Calculated properties

compound & space group & method & result \\
\hline
AuMn$_7$N$_2$ & P4/mmm & r2SCAN & unit-cell volume (10 atoms) 128.0 Å³ \\
NdTl & I41/amd & PBE & unit-cell volume 239.7 Å³; number of formula units Z 4 \\
PdNi$_4$ & I4/m & EAM (force field) & unit-cell volume (10 atoms) 117.9 Å³ \\
CaTaO$_2$ & C2/m & r2SCAN & unit-cell volume 94.12 Å³; number of formula units Z 2 \\
silicon(IV) oxide & P6$_3$22 & Vashishta (force field) & unit-cell volume (Z = 4) 181.8 Å³ \\
InGaAl2N4 & I-4 & PBEsol & unit-cell volume 188.6 Å³; number of formula units Z 2 \\
PbCdBr$_2$I$_2$ & C2/m & rVV10 & unit-cell volume 433.7 Å³; number of formula units Z 2 \\
diamond-cubic germanium & - & GFN1-xTB (tight binding) & unit-cell volume (8 atoms) 195.1 Å³ \\